Calculated properties

According to PET-OMat-S (machine-learned potential), tetragonal Mn<sub>8</sub>Sn (I4/mmm, tetragonal) has a K<sub>0</sub> of 198 GPa.

At the r2SCAN level, CaFeNiGe2 (I-4m2) shows a K<sub>0</sub> of 90 GPa.

At the r2SCAN level, orthorhombic Zr<sub>3</sub>Ga<sub>5</sub> (Cmcm, orthorhombic) shows a K<sub>0</sub> of 120 GPa.

At the PBEsol level, Zr3GeO8 (I-42m) shows a K<sub>0</sub> of 215 GPa.

According to r2SCAN, monoclinic Sc<sub>3</sub>MgO (Cm, monoclinic) has a K<sub>0</sub> of 74 GPa.

According to r2SCAN+rVV10, tetragonal KTl<sub>8</sub>ScTe<sub>6</sub> (I4/m, tetragonal) has a K<sub>0</sub> of 23 GPa.

At the r2SCAN+rVV10 level, monoclinic C<sub>2</sub>H<sub>5</sub>N<sub>4</sub>O<sub>3</sub>PZn (C2/c, monoclinic) shows a K<sub>0</sub> of 22 GPa.

According to PBEsol, cubic Fe<sub>7</sub>InN<sub>2</sub> (Fm-3m, cubic) has a K<sub>0</sub> of 97 GPa.

According to r2SCAN, trigonal Y<sub>3</sub>P<sub>2</sub>Se (P-3m1, trigonal) has a K<sub>0</sub> of 87 GPa.

At the r2SCAN level, monoclinic CaPt<sub>8</sub>P<sub>2</sub> (C2/m, monoclinic) shows a K<sub>0</sub> of 196 GPa.

At the r2SCAN level, tetragonal VW<sub>5</sub>Mo<sub>2</sub> (I4/mmm, tetragonal) shows a K<sub>0</sub> of 296 GPa.

At the r2SCAN level, hexagonal Sc<sub>2</sub>(SeO<sub>3</sub>)<sub>3</sub> (P6<sub>3</sub>/m, hexagonal) shows a K<sub>0</sub> of 20 GPa.